Computed values

NaAsSeS (space group Cc)
functional: rev-vdW-DF2
magnetic moment: 0.00 μB/formula unit

L10 RhMn (space group P4/mmm)
functional: PBEsol
magnetic moment: 0.00 μB/formula unit